Computed values

compound; space group; system; functional; remark; result
Ag4 Mg1 Sc1; C2/m; -; r2SCAN; -; "spectral extent of optical hyperbolicity 0.00 eV; average imaginary part of the interband relative permittivity (800–2500 nm) 25"
Br5 In3 Tl2; C2/m; -; r2SCAN+rVV10; -; "valence-band hole effective mass at an angle of 13° to c 0.38 m_e; hole mass mh (⊥ to that direction) 0.36 m_e"
1T-SnSe2; P-3m1; +4.5% uniaxial strain along [11-20]; rVV10; -; lowest zone-center optical phonon frequency (negative if imaginary) 107.7 1/cm
amorphous In₂₆.₇Sn₈.₂Zn₄.₃O₆₀.₈; -; -; r2SCAN with HSE06's shift; a learned potential made the glass; n at 633 nm 2.137
SnPb3CGe3; P3m1; -; HISS+SOC; -; V/N 26.5 A^3/atom
Bi1 Cu3 Fe1 O12 Sr3 Y2; Amm2; -; r2SCAN+U; -; E_form -2.32 eV/atom
Ce2 Ni7; P6₃/mmc; -; r2SCAN; -; "Ce 5d partial density of states at the Fermi level per eV per Ce atom 0.53; Ce 4f partial density of states at the Fermi level per eV per Ce atom 1.47; Ni 3d partial density of states at the Fermi level per eV per Ni atom 0.69"
BaMg2Cu2; I4/mmm; -0.75% uniaxial strain along [001]; HSE06; without LO-TO splitting; ω_max(Γ) 220 1/cm
triclinic CaSi₂O₅; -; (2 1 1) facet; r2SCAN; -; surface ionization potential (IP) 6.77 eV
Al5 Zn1; P4/mmm; -; r2SCAN; -; "number of 3d electrons per zinc atom in filled states 9.9; normalized first moment of the occupied Zn 3d projected density of states about EF -7.99 eV; number of 3p electrons per aluminum atom in filled states 2.2; normalized first moment of the occupied Al 3p projected density of states about EF -4.51 eV"
cubic TiN(100)/cation-ordered rock-salt Li₃NbO₄(100) junction; -; -; r2SCAN+rVV10; -; "shortest film–substrate distance 2.12 Å; interface dipole Δ 0.204 eV"
Ba2 F1 Lu1 O3; P4/nmm; -; SevenNet-l3i5+D3(BJ) (machine-learned potential); -; K0 81 GPa
Bi1 P1 Zr2; R3m; -; r2SCAN; -; "imaginary part of the interband dielectric function at 0.5 eV 61; imaginary part of the interband dielectric function at 0.75 eV 53; imaginary part of the interband dielectric function at 1 eV 36; imaginary part of the interband dielectric function at 1.25 eV 27; imaginary part of the interband dielectric function at 1.5 eV 24; imaginary part of the interband dielectric function at 2 eV 22"
Ca2GaSi3; Fmmm; -; r2SCAN; -; "volume-normalized absorption cross section of a small nanosphere in water (400–700 nm) 20 μm²/μm³; volume-normalized absorption cross section of a small nanosphere in water (700–1350 nm) 7.5 μm²/μm³"
α-quartz SiO₂; -; lithium–vacancy defect pair (Liᵢ–V_{Si}); HSE06; "the atom fills the vacancy; v_Si–Li_i(-3) may not be converged"; defect magnetic moment μ in the q = -3 state 0 μ_B
SmZnSn; P63/mmc; (10-10) surface, ending in half a plane of Sm over ZnSn; r2SCAN; -; surface formation energy 1.42 J m⁻²
Ca3 Cu4 Sr1; P3m1; -2% [11̄00] uniaxial strain; HSEsol; -; calculated bandgap energy 0.00 eV
Na1 O8 Ta3; Ibam; magnesium on the sodium site (MgNa); HSE06; -; "transition level ε(1+/0) measured from the VBM 4.22 eV; transition level ε(1+/0) measured down from the CBM 0.01 eV"
Cu2 F8 Gd1 Tl1; I422; -; r2SCAN+U; -; "depth of the other spin channel's band edge below the valence band maximum 0.03 eV; spin splitting between the conduction band edges 2.58 eV"
Co2 P1 Si1 Y1; I4mm; -; mBEEF; -; "DOS within ~0.2 eV of EF 0.412 states/eV per atom; spin polarisation of the electronic states near the Fermi level 19.74 %; largest single-site spin moment (m_max) 0.682 μ_B"
Au2 Ge1 La1 Zn1; P4/nmm; -; MACE-MPA-0 (machine-learned potential); -; K0 85 GPa
La1 O6 Ta1 Ti1; C2; p-type conduction; r2SCAN+SOC; -; "Seebeck coefficient at 900 K and a carrier concentration of 1e+18 cm⁻³ 851 uV/K; Seebeck coefficient at 900 K and a carrier concentration of 1e+19 cm⁻³ 653 uV/K; Seebeck coefficient at 900 K and a carrier concentration of 1e+20 cm⁻³ 455 uV/K; Seebeck coefficient at 900 K and a carrier concentration of 1e+21 cm⁻³ 260 uV/K"
O6 Ru2 Sr1; P6₃/mcm; 300 K; r2SCAN; -; "cutoff frequency for 50% of the phonon heat transport in 100 nm grains 81 1/cm; cutoff frequency for 90% of the phonon heat transport in 100 nm grains 281 1/cm"
C₃₄H₃₀O₈; P1̄; -; r2SCAN+rVV10; -; calculated bandgap energy 2.31 eV